{"formula": "Sb₄SiTe₇", "sg": "P3̄m1, no. 164", "case": "holes", "xc": "HSE06+SOC", "thermopower S with 1e+19 carriers/cm³ at 900 K [uV/K]": 146, "thermopower S with 1e+20 carriers/cm³ at 900 K [uV/K]": 199, "thermopower S with 1e+21 carriers/cm³ at 900 K [uV/K]": 62}